Calculated properties

| compound | symmetry | functional | result |
|---|---|---|---|
| CuAg3Hg2Si2S8 | No. 1 | DFT-PBEsol | cell volume 334.4 Å³; number of atoms in the cell 16; volume per atom 20.90 Å³ |
| SrIn7 | No. 123 | DFT (r2SCAN) | cell volume 219.2 Å³; number of formula units Z 1 |
| TaP | No. 187 | DFT (r2SCAN) | cell volume (2 atoms) 31.70 Å³; volume per atom 15.85 Å³ |
| W5Ta | No. 123 | EAM (force field) | cell volume 96.78 Å³; number of atoms in the cell 6 |
| GaAl5P6 | No. 156 | GFN1-xTB (tight binding) | cell volume (Z = 1) 259.3 Å³ |
| La3Zn2 | No. 139 | SOGGA | cell volume (10 atoms) 263.6 Å³ |
| ScW2B4 | No. 71 | DFT-PBEsol | cell volume (14 atoms) 137.9 Å³ |
| Y2TaNbO8 | Immm | DFT-PBE | cell volume 322.6 Å³; number of atoms in the cell 24 |
| In5As3S3 | No. 25 | r²SCAN+rVV10 | cell volume 307.8 Å³; number of formula units Z 1 |
| CoAg2Al2 | No. 69 | DFT (r2SCAN) | cell volume 310.2 Å³; number of formula units Z 4 |
| K3CuZn2F9 | No. 12 | DFT (r2SCAN) | cell volume 396.3 Å³; number of atoms in the cell 30 |
| KLiNpBr5 | C2/c | r²SCAN+U | cell volume (32 atoms) 1146 Å³; volume per atom 35.82 Å³ |
| Zr3TiN | No. 221 | DFT (r2SCAN) | cell volume (5 atoms) 90.93 Å³; volume per atom 18.19 Å³ |
| BaSrAgAuO4 | No. 2 | AM05 | cell volume (8 atoms) 132.6 Å³ |
| Ba3AgCoFeO8 | No. 8 | r²SCAN+U | cell volume 436.2 Å³; number of atoms in the cell 28 |
| CdPb3S2Se2 | No. 25 | DFT (r2SCAN) | cell volume (8 atoms) 211.5 Å³ |
| Cu4Zn2Sn2Se7S | No. 1 | r²SCAN0 | cell volume 362.2 Å³; number of formula units Z 1 |
| D022 VNi3 | - | MEAM (force field) | cell volume 95.99 Å³; number of formula units Z 2 |
| Fe3As2O8 | P-1 | PET-OMat-S (machine-learned potential) | cell volume 173.9 Å³; number of atoms in the cell 13 |
| monoclinic InGaO3 | C2/m | DFT-PBEsol | cell volume 246.2 Å³; number of formula units Z 4 |
| YTi2Ga4 | I4/mmm | r²SCAN+rVV10 | cell volume 245.1 Å³; number of formula units Z 2 |
| MnO | P63/m | r²SCAN+U | cell volume 192.2 Å³; number of atoms in the cell 12; volume per atom 16.02 Å³ |
| HfTiO4 | Pc | CHGNet 0.3.0 (machine-learned potential) | cell volume 133.0 Å³; number of atoms in the cell 12 |
| ZnSc8Hf6N15 | No. 12 | DFT-PBEsol | cell volume (60 atoms) 670.8 Å³; volume per atom 11.18 Å³ |
| PbSnS2 | No. 166 | DFT (LDA) | cell volume (hexagonal axes) 285.5 Å³; number of atoms in the cell 12 |
| Pt2AgCu3 | No. 6 | DFT-PBEsol | cell volume (6 atoms) 81.80 Å³; volume per atom 13.63 Å³ |
| BaY2ZnO5 | No. 62 | hybrid DFT (HSE06) | cell volume 496.1 Å³; number of formula units Z 4 |
| L21 ScCu2In | - | DFT (r2SCAN) | cell volume (Z = 4) 257.4 Å³ |
| LaAuNiZn | No. 160 | TM | cell volume (hexagonal axes, Z = 3) 237.0 Å³ |
| hexagonal K3Bi | P63/mmc | DFT (r2SCAN) | cell volume 361.7 Å³; number of formula units Z 2; volume per atom 45.21 Å³ |
| Na3AgCl3Br | No. 221 | DFT-PBEsol | cell volume (8 atoms) 177.8 Å³ |
| BaRh2AsP | No. 63 | DFT (r2SCAN) | cell volume 413.6 Å³; number of formula units Z 4 |